DFT results

formula	space group	case	theory	remark	result
BaTi2F10	#15	evaluated at temperature T = 300 K	r2SCAN	-	a-axis phonon thermal conductivity κ_ph 1.4 W/m·K; lattice thermal conductivity along [010] 0.85 W/m·K; lattice thermal conductivity along the c axis 1.4 W/m·K
CaZn2Ti2O7	#44	evaluated at temperature T = 600 K	r2SCAN	-	lattice component of thermal conductivity (κ_l) 3.1 W/m·K; monoisotopic lattice thermal conductivity 3.1 W/m·K; phonon thermal conductivity κ_ph in grains of size 100 nm 2.8 W/m·K; lattice thermal diffusivity 0.95 mm²/s; ρc_v 3.26 MJ/(m³ K); anharmonic phonon line width in % of frequency (heat-capacity-weighted average) 5.9
Cu2MgSiSe2S2	#42	evaluated at temperature T = 300 K	r2SCAN	-	a-axis phonon thermal conductivity κ_ph 6.0 W/m·K; lattice thermal conductivity along [010] 5.8 W/m·K; lattice thermal conductivity along the c axis 4.8 W/m·K
NdZnSbO	P4/nmm	at 300 K	r2SCAN	-	lattice component of thermal conductivity (κ_l) 3.4 W/m·K; monoisotopic lattice thermal conductivity 3.5 W/m·K; phonon thermal conductivity κ_ph in grains of size 100 nm 2.6 W/m·K; lattice thermal diffusivity 1.9 mm²/s; ρc_v 1.82 MJ/(m³ K); anharmonic phonon line width in % of frequency (heat-capacity-weighted average) 2.5
MgS	#160	evaluated at temperature T = 600 K	r2SCAN	-	lattice component of thermal conductivity (κ_l) 14 W/m·K; monoisotopic lattice thermal conductivity 14 W/m·K; phonon thermal conductivity κ_ph in grains of size 100 nm 9.5 W/m·K; lattice thermal diffusivity 7.9 mm²/s; ρc_v 1.76 MJ/(m³ K); anharmonic phonon line width in % of frequency (heat-capacity-weighted average) 1.9
GaZrSbO6	#102	evaluated at temperature T = 300 K	r2SCAN	-	a-axis phonon thermal conductivity κ_ph 10 W/m·K; lattice thermal conductivity along [010] 10 W/m·K; lattice thermal conductivity along the c axis 11 W/m·K
ZnMnGa4S8	#5	evaluated at temperature T = 300 K	r2SCAN	-	a-axis phonon thermal conductivity κ_ph 9.7 W/m·K; lattice thermal conductivity along [010] 14 W/m·K; lattice thermal conductivity along the c axis 8.9 W/m·K
Cs3NbSe4	#62	evaluated at temperature T = 300 K	r²SCAN+rVV10	-	a-axis phonon thermal conductivity κ_ph 0.22 W/m·K; lattice thermal conductivity along [010] 0.27 W/m·K; lattice thermal conductivity along the c axis 0.22 W/m·K
Na2Mg2FeH8	#55	evaluated at temperature T = 300 K	r2SCAN	-	a-axis phonon thermal conductivity κ_ph 5.8 W/m·K; lattice thermal conductivity along [010] 4.2 W/m·K; lattice thermal conductivity along the c axis 6.9 W/m·K
Bi2CuIrO8	#65	evaluated at temperature T = 600 K	r2SCAN	metallic, and in good metals electrons carry most of the heat; the lattice part leaves out scattering by electrons, so may be too high	a-axis phonon thermal conductivity κ_ph 3.3 W/m·K; lattice thermal conductivity along [010] 3.2 W/m·K; lattice thermal conductivity along the c axis 2.8 W/m·K
Hf7ZrO16	P1	at 600 K	r2SCAN	-	lattice component of thermal conductivity (κ_l) 4.7 W/m·K; monoisotopic lattice thermal conductivity 4.7 W/m·K; phonon thermal conductivity κ_ph in grains of size 100 nm 3.7 W/m·K; lattice thermal diffusivity 1.4 mm²/s; ρc_v 3.43 MJ/(m³ K); anharmonic phonon line width in % of frequency (heat-capacity-weighted average) 3.9
MnTiTeO6	#163	evaluated at temperature T = 600 K	r²SCAN+U	-	lattice component of thermal conductivity (κ_l) 2.8 W/m·K; monoisotopic lattice thermal conductivity 2.8 W/m·K; phonon thermal conductivity κ_ph in grains of size 100 nm 2.4 W/m·K; lattice thermal diffusivity 0.87 mm²/s; ρc_v 3.25 MJ/(m³ K); anharmonic phonon line width in % of frequency (heat-capacity-weighted average) 4.5
CaBi(BO3)2	#148	evaluated at temperature T = 600 K	r2SCAN	-	a-axis phonon thermal conductivity κ_ph 2.2 W/m·K; lattice thermal conductivity along [010] 2.2 W/m·K; lattice thermal conductivity along the c axis 1.5 W/m·K
K2Nd2IrO7	#167	evaluated at temperature T = 300 K	r2SCAN	-	lattice component of thermal conductivity (κ_l) 2.7 W/m·K; monoisotopic lattice thermal conductivity 2.7 W/m·K; phonon thermal conductivity κ_ph in grains of size 100 nm 2.0 W/m·K; lattice thermal diffusivity 1.2 mm²/s; ρc_v 2.31 MJ/(m³ K); anharmonic phonon line width in % of frequency (heat-capacity-weighted average) 3.6
AgCuIn2Te4	#82	evaluated at temperature T = 300 K	r²SCAN+rVV10	-	lattice component of thermal conductivity (κ_l) 3.1 W/m·K; monoisotopic lattice thermal conductivity 3.1 W/m·K; phonon thermal conductivity κ_ph in grains of size 100 nm 1.6 W/m·K; lattice thermal diffusivity 2.4 mm²/s; ρc_v 1.28 MJ/(m³ K); anharmonic phonon line width in % of frequency (heat-capacity-weighted average) 2.4
Tl2HfSe3	#11	evaluated at temperature T = 300 K	r²SCAN+rVV10	-	a-axis phonon thermal conductivity κ_ph 0.52 W/m·K; lattice thermal conductivity along [010] 1.1 W/m·K; lattice thermal conductivity along the c axis 0.45 W/m·K
Cd4BeSe5	#82	evaluated at temperature T = 300 K	r²SCAN+rVV10	-	a-axis phonon thermal conductivity κ_ph 4.2 W/m·K; lattice thermal conductivity along [010] 4.2 W/m·K; lattice thermal conductivity along the c axis 3.4 W/m·K
Ti2V4O9	P-3c1	at 600 K	r²SCAN+U	-	lattice component of thermal conductivity (κ_l) 6.9 W/m·K; monoisotopic lattice thermal conductivity 7.0 W/m·K; phonon thermal conductivity κ_ph in grains of size 100 nm 5.1 W/m·K; lattice thermal diffusivity 1.9 mm²/s; ρc_v 3.72 MJ/(m³ K); anharmonic phonon line width in % of frequency (heat-capacity-weighted average) 2.4
Ba4Te3Se	Cmmm	at 600 K	r²SCAN+rVV10	-	a-axis phonon thermal conductivity κ_ph 2.2 W/m·K; lattice thermal conductivity along [010] 2.0 W/m·K; lattice thermal conductivity along the c axis 2.4 W/m·K
BaSr2Si3O9	#2	evaluated at temperature T = 300 K	r2SCAN	-	lattice component of thermal conductivity (κ_l) 1.5 W/m·K; monoisotopic lattice thermal conductivity 1.5 W/m·K; phonon thermal conductivity κ_ph in grains of size 100 nm 1.2 W/m·K; lattice thermal diffusivity 0.74 mm²/s; ρc_v 2.00 MJ/(m³ K); anharmonic phonon line width in % of frequency (heat-capacity-weighted average) 2.5
Sr2GdRuO6	P21/c	at 300 K	r2SCAN	-	a-axis phonon thermal conductivity κ_ph 2.9 W/m·K; lattice thermal conductivity along [010] 2.9 W/m·K; lattice thermal conductivity along the c axis 3.0 W/m·K
Ba2ZnSi2S7	C2/c	at 600 K	r²SCAN+rVV10	-	a-axis phonon thermal conductivity κ_ph 1.1 W/m·K; lattice thermal conductivity along [010] 1.0 W/m·K; lattice thermal conductivity along the c axis 1.2 W/m·K
CuAlS2	#115	evaluated at temperature T = 600 K	r2SCAN	-	a-axis phonon thermal conductivity κ_ph 5.2 W/m·K; lattice thermal conductivity along [010] 5.2 W/m·K; lattice thermal conductivity along the c axis 3.6 W/m·K
NbO2	#88	evaluated at temperature T = 600 K	r2SCAN	-	a-axis phonon thermal conductivity κ_ph 4.0 W/m·K; lattice thermal conductivity along [010] 4.0 W/m·K; lattice thermal conductivity along the c axis 5.3 W/m·K
YZnSbO	#129	evaluated at temperature T = 600 K	r2SCAN	-	lattice component of thermal conductivity (κ_l) 1.4 W/m·K; monoisotopic lattice thermal conductivity 1.4 W/m·K; phonon thermal conductivity κ_ph in grains of size 100 nm 1.2 W/m·K; lattice thermal diffusivity 0.69 mm²/s; ρc_v 2.07 MJ/(m³ K); anharmonic phonon line width in % of frequency (heat-capacity-weighted average) 7.7
ZnV2O6	#60	evaluated at temperature T = 600 K	r2SCAN	-	a-axis phonon thermal conductivity κ_ph 1.9 W/m·K; lattice thermal conductivity along [010] 1.6 W/m·K; lattice thermal conductivity along the c axis 2.9 W/m·K
BaGd2O4	#227	evaluated at temperature T = 600 K	r2SCAN	-	lattice component of thermal conductivity (κ_l) 4.1 W/m·K; monoisotopic lattice thermal conductivity 4.1 W/m·K; phonon thermal conductivity κ_ph in grains of size 100 nm 2.7 W/m·K; lattice thermal diffusivity 1.9 mm²/s; ρc_v 2.17 MJ/(m³ K); anharmonic phonon line width in % of frequency (heat-capacity-weighted average) 5.9
Sr5Bi2Te2S6	#164	evaluated at temperature T = 300 K	r²SCAN+rVV10	-	lattice component of thermal conductivity (κ_l) 2.6 W/m·K; monoisotopic lattice thermal conductivity 2.6 W/m·K; phonon thermal conductivity κ_ph in grains of size 100 nm 1.8 W/m·K; lattice thermal diffusivity 1.9 mm²/s; ρc_v 1.37 MJ/(m³ K); anharmonic phonon line width in % of frequency (heat-capacity-weighted average) 1.5
Y2GeO4(CO3)	#2	evaluated at temperature T = 300 K	r2SCAN	-	a-axis phonon thermal conductivity κ_ph 3.9 W/m·K; lattice thermal conductivity along [010] 3.3 W/m·K; lattice thermal conductivity along the c axis 3.3 W/m·K
scheelite-type HfGeO4	-	evaluated at temperature T = 600 K	r2SCAN	-	lattice component of thermal conductivity (κ_l) 6.2 W/m·K; monoisotopic lattice thermal conductivity 6.3 W/m·K; phonon thermal conductivity κ_ph in grains of size 100 nm 4.6 W/m·K; lattice thermal diffusivity 1.7 mm²/s; ρc_v 3.63 MJ/(m³ K); anharmonic phonon line width in % of frequency (heat-capacity-weighted average) 2.4
Ca3Si2P4	#14	evaluated at temperature T = 300 K	r2SCAN	-	lattice component of thermal conductivity (κ_l) 6.2 W/m·K; monoisotopic lattice thermal conductivity 6.3 W/m·K; phonon thermal conductivity κ_ph in grains of size 100 nm 3.8 W/m·K; lattice thermal diffusivity 3.8 mm²/s; ρc_v 1.66 MJ/(m³ K); anharmonic phonon line width in % of frequency (heat-capacity-weighted average) 0.81
ScAl(BO3)2	#148	evaluated at temperature T = 300 K	r2SCAN	-	a-axis phonon thermal conductivity κ_ph 23 W/m·K; lattice thermal conductivity along [010] 23 W/m·K; lattice thermal conductivity along the c axis 20 W/m·K